First-principles data

At the r²SCAN level, Sc3PTe2 in No. 12 shows a volume of 23.1 Å³/atom.
At the HSE level, the Tl_i defect in TlBiS2 (thallium bismuth sulfide) in No. 166 shows a transition level ε(+1/0) measured from the VBM of 0.83 eV and a transition level ε(+1/0) measured down from the CBM of 0.00 eV.
According to r2SCAN+rVV10, LaCuTe2 in P21/c has a DOS-weighted average of E − E_VBM over occupied Te 5s states of -11.33 eV, a Te 5p orbital occupancy per atom of 4.6 and a DOS-weighted average of E − E_VBM over occupied Te 5p states of -2.94 eV.
At the BLYP+D3 level, InGa3P2As2 (0 1 0) in No. 8 (6.0 Å thick film) shows a surface electron affinity of 4.29 eV.
According to GGA-PBEsol, CaHfTiPt2 in I-4m2 has a c33 of 166.5 GPa, a c44 of 34.45 GPa, an intraband plasma frequency ω_p (isotropic average) of 3.013 eV, an intraband plasma energy for polarisation parallel to the basal plane of 2.921 eV, an unscreened plasma frequency along c of 3.187 eV and a ρ × λ (directional average) of 21.13 10⁻¹⁶ Ω m².
According to HSE, the Hf_Si defect in a-Hf16.67Si16.67O66.67 (remark: this method failed its lab check; a learned potential made the glass; the carrier often lies away from the defect) has a standard deviation of the thermodynamic transition level ε(0/-1) with respect to the VBM, over sites of 0.22 eV.
At the r2SCAN+rVV10 shifted to the HSE06 gap level, C9H8Br2O in No. 14 shows a refractive index extrapolated to infinite wavelength of 1.80, an ion-clamped dielectric constant of 3.25, an optical constant n at 589 nm of 1.84, a long-wavelength birefringence of 0.048, an optical birefringence at 589 nm of 0.053 and a V-number of 27.
At the r²SCAN level, the Mössbauer hyperfine parameters of 193Ir in Zr3Ir2Cu in No. 65 shows a mean isomer shift δ with respect to metallic iridium of 1.77 mm/s.
At the HSE level, W2Ti2S5Se3 in No. 156 shows a theoretical band gap E_g of 0.00 eV.
According to GGA-PBEsol, the (101) surface of Y5Sn3 in I4/mcm (13.5 Å film) has a WF of 3.37 eV.
According to r2SCAN with hybrid band edges, Y0.9Si0.1O1.55 in contact with 4H-SiC (remark: a learned potential made the glass; this method failed a lab check: barrier for electrons) has a CBM of the insulator relative to the semiconductor of 0.667 eV.
According to GGA-PBEsol, Cd4GeS5 in No. 139 (remark: doubtful: differences from other cells or methods may come from unequal k-meshes, smearings or other settings) has a frequency of the lowest Γ-point optical mode (negative values denote imaginary frequencies) of -105.0 cm-1.
According to r²SCAN, Cr2Rh8Zn in No. 12 has a ρλ along the worst axis of 17.5 ×10⁻¹⁶ Ω m².
According to r2SCAN with HSE06 band edges, the Si_Ga defect in Ba2Ga6O11 in No. 58 (lattice site 8h, frac. coords 0.11 0.29 0.21, in the growth limit where the defect forms most readily) has a defect formation energy at mid-gap of -0.77 eV.
According to r2SCAN+rVV10 with HSE06 band edges, Fm-3m BaO(100) on R-3m NaErS2(10-14) (remark: 4f levels left out) has a VBM of the film relative to the substrate of -1.53 eV and a CBM of the film relative to the substrate of -1.44 eV.
At the r²SCAN level, MnPt15Zn4 in No. 123 shows a site-projected magnetic moment of Mn of 4.02 μ_B.
According to r2SCAN+U, K4AgNp3O12 in No. 229 has an Ag 4d contribution to N(E_F) in states per eV per Ag atom of 1.03, a Np 6d contribution to N(E_F) in states per eV per Np atom of 0.007, a Np 5f contribution to N(E_F) in states per eV per Np atom of 0.25 and an O 2p contribution to N(E_F) in states per eV per O atom of 0.12.
According to r²SCAN, RhPt3Sn in No. 63 has a Rh 4d contribution to N(E_F) in states per eV per Rh atom of 1.27, a Pt 5d contribution to N(E_F) in states per eV per Pt atom of 0.69, a Sn 5s contribution to N(E_F) in states per eV per Sn atom of 0.052 and a Sn 5p contribution to N(E_F) in states per eV per Sn atom of 0.16.
At the r²SCAN level, a P_Se-O_Se pair in 2H-tungsten diselenide (remark: at or just beyond a band edge in HSE06) shows a transition level ε(+1/0) measured from the VBM of -0.13 eV.
According to r2SCAN+rVV10, EuV2O2F8 in No. 2 has a current spin polarization of 100 %.
At the PET-OMat-S (machine-learned potential) level, Al2Mo2AgCu3 in P4mm shows a Hill-averaged shear modulus G_H of 54.49 GPa, a Young's modulus (Voigt–Reuss–Hill average) of 145.9 GPa, a c11 of 247.5 GPa, a c12 of 94.99 GPa, a c13 of 130.2 GPa and a c33 of 165.8 GPa.
According to r²SCAN, Zn(HSeO3)2 in No. 14 has an O 2p orbital occupancy per atom of 5.0 and a DOS-weighted average of E − E_VBM over occupied O 2p states of -2.87 eV.
At the r2SCAN+U level, MgFeCrO4 (0 0 1) in No. 74 (outermost layer a half layer of Mg, subsurface 2 O, from the bulk band edges) shows a surface electron affinity of 3.37 eV.
At the r2SCAN + SOC level, free carriers (electrons) in Ba2SnS4 in No. 14 shows a maximum PF/τ at 300 K of 2.8 ×10¹⁰ W/(m K² s), a maximum PF/τ at 600 K of 7.2 ×10¹⁰ W/(m K² s) and a maximum PF/τ at 900 K of 11 ×10¹⁰ W/(m K² s).